DFT-r2SCAN gives CaReO4 [Pbcn] a magnetisation of 0.14 T.
r2SCAN+rVV10 gives Fm-3m HfN(100) on I-42d CuBS2(101) a shortest distance across of 2.00 Å and an interface dipole of -1.94 eV.
DFT-r2SCAN gives sulvanite copper niobium selenide (remark: signs depend on the cell's orientation) an ions' part of the Pockels coefficient (r41) of -0.12 pm/V.
r2SCAN+SOC gives holes in Sc6WO12 [R-3] a Seebeck coefficient at 300 K (doping 1e+18 per cm³) of 664 μV/K, a Seebeck coefficient at 300 K (doping 1e+19 per cm³) of 467 μV/K, a Seebeck coefficient at 300 K (doping 1e+20 per cm³) of 285 μV/K and a Seebeck coefficient at 300 K (doping 1e+21 per cm³) of 138 μV/K.
DFT-r2SCAN predicts that the (100) surface of Nb3Al2N [P4132] (ending in Nb over Al) has an outer atoms move out from slab middle (Nb) of -0.12 Å.
DFT-r2SCAN predicts that Sc2HfAs2 [P4/mbm] has a log moment slope with log volume of 2.28 and a hydrostatic bulk modulus of 105 GPa.
BLYP gives Pd_Al in NiAs-type aluminum phosphide [P63/mmc] (1 in every 24 substituted) (remark: doubtful: it includes the strain energy of another functional's geometry) a substitution energy of 0.75 eV.
DFT-r2SCAN gives tetragonal Ca2Pt4AuGe3 [P-4m2] an interband ε2 (0.5 eV) of 74, an interband ε2 (0.75 eV) of 44, an interband ε2 (1 eV) of 23, an interband ε2 (1.25 eV) of 22, an interband ε2 (1.5 eV) of 21 and an interband ε2 (2 eV) of 14.
DFT-HSE06 predicts that triclinic BaBi15Ti12O48 [P1] has a calculated band gap with spin-orbit coupling of 0.83 eV.
optB86b-vdW predicts that Ca substituting for Sb (6-fold site) in Sb4Te3 [R-3m] (1 in 16) (remark: doubtful: it includes the strain energy of another functional's geometry) has a substitution energy of -2.90 eV.
DFT-r2SCAN predicts that Zn2GaTaN4 [Pmn21] (at 600 K) has a lattice thermal conductivity of 18 W/(m K), an isotopically pure lattice thermal conductivity of 18 W/(m K), a lattice thermal conductivity in 100 nm grains of 8.9 W/(m K), a lattice thermal diffusivity of 5.6 mm²/s, an isochoric heat capacity of 3.11 MJ/(m³ K) and a heat capacity weighted anharmonic linewidth percent of frequency of 1.3.
DFT-HSE06 predicts that V2ZnCu [P4mm] has a calculated band gap of 0.00 eV.
DFT-r2SCAN gives monoclinic Ti5NbC5 [C2/m] a density of 5.25 g/cm³, an energy above competing phases of 32 meV/atom, a cohesive energy of 7.08 eV/atom and a states at Fermi level of 0.34 per eV per atom.
DFT-r2SCAN predicts that MgTaPt6 [P4/mmm] has an absorption of a small sphere in water (400 to 700 nm) of 7.7 μm²/μm³ and an absorption of a small sphere in water (700 to 1350 nm) of 2.8 μm²/μm³.
DFT-r2SCAN gives Cu5AuGe [Cmmm] a plasma frequency of 6.37 eV, a rms Fermi velocity of 7.83 ×10⁵ m/s, a resistivity times mean free path of 10.0 ×10⁻¹⁶ Ω m², a lowest plasma frequency of 5.77 eV, a highest plasma frequency of 7.31 eV and a resistivity times mean free path along best axis of 7.63 ×10⁻¹⁶ Ω m².
MACE-MPA-0 (machine-learned potential) predicts that orthorhombic Pt7Ge4 [Imm2] has a lowest optical phonon at the zone centre (negative if imaginary) of 25.42 cm⁻¹.
r2SCAN+rVV10 gives monoclinic AuSCl3 [C2/c] a volume of 29.2 Å³ per atom.
DFT-r2SCAN gives GeSi [C2/m] a bulk modulus of 80 GPa.
r2SCAN+rVV10 shifted to the HSE06 gap gives As2S5 [Fdd2] a refractive index at 589 nm (along a) of 2.50, a refractive index at 589 nm (along b) of 2.81 and a refractive index at 589 nm (along c) of 2.36. Experimentally, As2S5 (amorphous) has a refractive index of 2.2 (at 633 nm).
DFT-r2SCAN predicts that the 121Sb Mössbauer spectrum of tetragonal Pt7AuBi2Sb2 [I4/mmm] has an isomer shift against InSb (Sb) of 0.51 mm/s, a quadrupole coupling (Sb) of 8.53 mm/s, a field gradient Vzz (Sb) of -19.5 ×10²¹ V/m² and a field gradient's asymmetry (Sb) of 0.00.
r2SCAN+DMFT at 600 K with a fixed double counting, paramagnetic predicts that Fe6Ge2B [P-62m] (double counting: fixed, kelvin: 600) has a paramagnet's gap by DMFT of 0.0 eV and a paramagnet's largest lasting local moment along one axis by DMFT of 1.64 μB.
DFT-r2SCAN predicts that monoclinic CdSnS2 [C2/m] has a density of 5.460 g/cm³, a mean distance to the nearest neighbour of 2.768 Å, a lattice constant a of 13.18 Å, a lattice constant b of 3.992 Å, a lattice constant c of 6.926 Å and a β of the conventional cell of 99.68 °.
DFT-r2SCAN gives tetragonal Y2Pd4CuP3 [P-4m2] a volume of 16.7 Å³ per atom.
r2SCAN+rVV10 gives Pm-3m SmRh(100) on P4/nmm ThOSe(001) a shortest distance across of 2.36 Å and an interface dipole of -0.78 eV.